compound  symmetry  method  largest shear thickness coupling k2 [%]  largest clamped film e31f [C/m²]  largest harvesting figure [GPa]
ordered W₀.₂₅Mo₀.₇₅S₂  P6̄m2  r²SCAN+rVV10 and r²SCAN  0.0  0.06  0
GeIn₂S  I4̄2d  r²SCAN+rVV10 and r²SCAN  0.7  0.18  0.2
ZnAl2Te4  P-42m  r²SCAN+rVV10 and r²SCAN  0.2  0.07  0.06
LuY3O6  C2  r²SCAN  0.0  0.04  0.02
thallium manganese tin telluride (Tl₂MnSnTe₄)  I4̄2m  r²SCAN+rVV10 and PBEsol+U  0.1  0.08  0.02
strontium yttrium aluminum sulfide (Sr₂YAlS₅)  Cmc2₁  r²SCAN  0.4  0.20  0.39
LiC5H3O4N2·H2O  P1  r²SCAN+rVV10 and r²SCAN  7.5  0.44  4.6
Ba₂F₅O₈Si₂Y₃  Pba2  r²SCAN  3.9  0.68  5.5
Mg2SnGeN4  Pmn21  r²SCAN  8.4  1.09  12.5
nickel gallium sulfide (Ni₂GaS₃)  Cc  r²SCAN+U and PBEsol+U  4.0  0.60  3.0
AlCuSTe  Cc  r²SCAN  0.3  0.10  0.1
Ag₂GeS₃  Cmc2₁  r²SCAN  3.0  0.29  1.0
ordered Mg₀.₅Cd₀.₅S  P3m1  r²SCAN  6.6  0.47  3.1
C₂H₆KN₄O₄P  Fdd2  r²SCAN+rVV10 and r²SCAN  1.3  0.08  0.16
SrNi2V2O8  I41cd  r²SCAN+U and HSE06  1.0  0.07  0.04
calcium yttrium zirconium oxide (CaY₂ZrO₆)  R3  r²SCAN  0.6  0.20  0.3
AsAuSi  C2  r²SCAN  1.1  0.44  0.88
Hf₃Pd₄Bi₄ intermetallic  I4̄2m  r²SCAN  0.1  0.11  0.06